Calculated properties

[r2SCAN meta-GGA] LaMgCu17 (R3m, rhombohedral): mean Bader charge (La) = 1.51 e, mean Bader charge (Mg) = 1.61 e, mean Bader charge (Cu) = -0.18 e
[PET-OMat-S (machine-learned potential)] ordered Hf0.75Ti0.25S2, free-standing 2D crystal, ε_biax = -1.5% in plane: energy relative to the unstrained cell = 5.117 meV/atom, mean in-plane stress, positive in tension = -1.512 N/m
[r2SCAN meta-GGA] ScMgCo (I4mm, tetragonal): mean Bader charge (Sc) = 1.27 e, mean Bader charge (Mg) = 1.14 e, mean Bader charge (Co) = -2.41 e
[r²SCAN+U shifted to the HSE06 gap] BiCoTeO6 (P-31c, trigonal): refractive index at long wavelengths = 2.24, electronic permittivity = 5.02, refractive index at 589 nm = 2.34, birefringence at long wavelengths = 0.039, birefringence at 589 nm = 0.044, Abbe number = 17
[r²SCAN+U] AgMn2(PO4)2 (P-1): density = 4.14 g/cm³, energy above competing phases = 12 meV/atom
[r2SCAN meta-GGA] BaAg2SiO3Se (Cmm2, orthorhombic), ε_biax = +2% in the (100) plane: volume = 18 Å³ per atom
[r²SCAN+rVV10] SiP4SeCl2 (P21/c, monoclinic): volume = 26 Å³ per atom
[r2SCAN meta-GGA] CaMgZnGa2 (I-4m2, tetragonal): absorption of a small sphere in water (400 to 700 nm) = 17 μm²/μm³, absorption of a small sphere in water (700 to 1350 nm) = 7.6 μm²/μm³
[r²SCAN+rVV10] C12H17NO5S (P-1, triclinic): electron density of states mass = 5.9 m_e, effective density of conduction states at 300 K = 3.6e+20 per cm³, distance to the next conduction band = 0.09 eV, hole mass = 16 m_e, hole density of states mass = 10 m_e, effective density of valence states at 300 K = 8.2e+20 per cm³
[r²SCAN+U] Tl2Mn3F8 (C2/m, monoclinic): shear modulus = 10 GPa, Young's modulus = 27 GPa
[HSE06 hybrid DFT] alpha-quartz SiO2 (P3221), C on O's site next to Zr on Si's site (remark: the host may rearrange around C_O–Zr_Si(+1)): transition level above valence band (+1/0) = 3.23 eV, transition level below conduction band (+1/0) = 4.56 eV
[r2SCAN meta-GGA] Zr in place of Ti at the interface of C54-TiSi2(111) on Si(001), 1.12×10¹⁴ per cm² (remark: an idealized interface; this method failed its lab check): electron barrier = 0.32 eV, hole barrier = 0.46 eV